Computed values

compound	space group	method	remark	result
Mg3HfTi2N6	C2/m	PET-OMAD-S+D3(BJ) (machine-learned potential)	-	unit cell volume (Z = 2) 237.7 Å³
Rb2ThSnS4	P2/m	DFT (PBEsol)	-	unit cell volume (Z = 1) 230.1 Å³
NiRu3	Pm-3m	DFT (PBEsol)	-	unit cell volume (Z = 1) 50.72 Å³; volume per atom 12.68 Å³
NaLiMgSn	F-43m, #216	DFT (r2SCAN)	-	unit cell volume (Z = 4) 344.0 Å³
AgAlSiTe4	I-4, #82	SCAN+rVV10	-	unit cell volume (Z = 2) 421.8 Å³
Pd4Be3	P4/mmm, #123	DFT (r2SCAN)	-	unit cell volume (Z = 1) 84.84 Å³
NaV2O4	P2/m	DFT (r2SCAN)	-	unit cell volume 81.27 Å³; number of atoms in the cell 7
Sc5FeSe6	P-31m, #162	PET-OMat-S (machine-learned potential)	not the ground state	unit cell volume 245.8 Å³; number of formula units Z 1; volume per atom 20.48 Å³
Ti2CrRh	P4/mmm, #123	DFT-LDA	-	unit cell volume (Z = 1) 53.59 Å³
LaAuInGa2	Imm2, #44	MS0	-	unit cell volume (10 atoms) 217.9 Å³
LuScTa2O8	P2	DFT (PBE)	-	unit cell volume (Z = 1) 148.3 Å³
Ac4CoCl5	Immm, #71	r2SCAN+rVV10	-	unit cell volume (20 atoms) 607.8 Å³
Zr4PdPtSi4	C2/m, #12	r2SCAN+SOC	-	unit cell volume 338.7 Å³; number of formula units Z 2
FeCo9Zn2	P4/mmm	DFT (PBEsol)	-	unit cell volume (Z = 1) 130.8 Å³
Tl2PbMo2O8	R-3m, #166	MACE-MPA-0 (machine-learned potential)	-	unit cell volume (hexagonal axes, Z = 3) 739.1 Å³
Zr6MnSnPb	P-6, #174	PET-OMat-S (machine-learned potential)	-	unit cell volume (Z = 1) 196.8 Å³